DFT results

When amorphous Ti62Si20Zn18 oxide is calculated with r2SCAN+rVV10 (remark: a learned potential made the glass), the density is 3.828 g/cm³, the Young's modulus is 103.865 GPa, the mean coordination of the cations is 5.042, the mean bond length is 1.897 Å and the formation energy is -2.989 eV/atom.
We ran r²SCAN on CeTh3O8 (C2/m) and found that its density is 9.30 g/cm³, its energy above competing phases is 6 meV/atom and its cohesive energy is 7.78 eV/atom.
When Hg2Nd2Ba2H (No. 82) is calculated with r2SCAN+rVV10, the density is 7.36 g/cm³ and the states at Fermi level is 0.72 per eV per atom.
We ran r2SCAN+U on V4Zn2O9 (No. 12) and found that its density is 5.13 g/cm³ and its energy above competing phases is 88 meV/atom.
When HgSbP (No. 156) is calculated with rev-vdW-DF2, the density is 7.84 g/cm³, the energy above competing phases is 110 meV/atom and the states at Fermi level is 0.27 per eV per atom.
When ZrHf3MgCa3O12 (No. 146) is calculated with r²SCAN, the density is 6.15 g/cm³, the energy above competing phases is 51 meV/atom and the cohesive energy is 6.89 eV/atom.
When Mg30BaB42 (No. 143) is calculated with r²SCAN, the density is 2.54 g/cm³, the energy above competing phases is 43 meV/atom, the cohesive energy is 4.43 eV/atom and the states at Fermi level is 0.24 per eV per atom.
When ScY4La4 (No. 139) is calculated with r²SCAN, the density is 5.11 g/cm³.
We ran r2SCAN+U+rVV10 on MnTaOF5·4H2O (No. 4) and found that its density is 3.50 g/cm³ and its energy above competing phases is 3 meV/atom.
We ran r²SCAN on Nb4SrK3O12 (No. 229) and found that its density is 4.97 g/cm³, its energy above competing phases is -11 meV/atom, its cohesive energy is 6.10 eV/atom and its states at Fermi level is 0.15 per eV per atom.
We ran r2SCAN+rVV10 on Si0.5Al0.35Sr0.15OxNy glass (N/(N+O) = 0.11) (remark: a learned potential made the glass) and found that its density is 2.939 g/cm³, its Young's modulus is 88.244 GPa, its mean coordination of the cations is 4.565, its mean bond length is 1.932 Å and its formation energy is -2.895 eV/atom.
Experiment gives Al2CaO4 (orthorhombic) a density of 2.98 g/cm³ (single crystal). We ran r²SCAN on calcium ferrite-type Al2CaO4 and found that its density is 4.00 g/cm³, its energy above competing phases is 32 meV/atom and its cohesive energy is 6.24 eV/atom.